Task: estimate the HSE06 result for NiSi0.5Ge0.5(10-1)/Si0.5Ge0.5(111) interface with Ga substituted for Ge or Si (1.88×10¹⁴ atoms/cm²) (remark: an idealized interface; the same calculation in r2SCAN failed its lab check).
Answer: E(solute at interface) − E(solute in bulk Si0.5Ge0.5) -1.12 eV, E(solute at interface) − E(solute in bulk NiSi0.5Ge0.5) -0.28 eV, partitioning energy (bulk NiSi0.5Ge0.5 minus bulk Si0.5Ge0.5) -0.84 eV and dopant-induced shift of the electron Schottky barrier 0.13 eV

Task: estimate the HSE06+D3 result for triclinic C6H4F8N2O6 [No. 2] (+1.6% (100) biaxial strain, out-of-plane dimension fixed).
Answer: computed band gap 6.37 eV

Task: estimate the r²SCAN result for cubic ZrP2O7 [No. 205].
Answer: incompressibility 138 GPa
Experimentally, it has a bulk modulus of 60 GPa (ceramic, about 96% dense, pressureless sintered).

Task: estimate the r²SCAN result for Mn2Co2Al3 [I4/mmm].
Answer: bulk elastic modulus 121 GPa

Task: estimate the r²SCAN result for Sr2InTaO6 [Fm-3m].
Answer: electron DOS mass m_de 8.7 m_e, N_c at 300 K 6.4e+20 cm⁻³, ΔE to next CB 0.00 eV, effective mass of holes 2.0 m_e, hole DOS mass m_dh 6.0 m_e and N_v at 300 K 3.6e+20 cm⁻³

Q: What does r²SCAN give for triclinic AgSb [No. 2]?
A: The Drude plasma frequency is 5.62 eV, the RMS Fermi velocity is 9.25 ×10⁵ m/s, the ρλ is 15.6 ×10⁻¹⁶ Ω m², the plasma frequency along the direction where it is lowest is 2.70 eV, the largest principal plasma frequency is 6.91 eV and the figure of merit ρλ along the optimal transport axis is 10.8 ×10⁻¹⁶ Ω m².

Task: estimate the r²SCAN result for hexagonal Nb2PtGa3 (10-10) [No. 194] (top layer Nb2Ga, then 2 Ga).
Answer: work function φ 4.12 eV

Task: estimate the HSE06 with spin–orbit coupling result for electrons in the conduction band of tetragonal Cu2InGaTe4 [No. 121].
Answer: highest power factor normalised by the relaxation time at 300 K 4.4 ×10¹⁰ W/(m K² s), highest power factor normalised by the relaxation time at 600 K 13 ×10¹⁰ W/(m K² s) and highest power factor normalised by the relaxation time at 900 K 24 ×10¹⁰ W/(m K² s)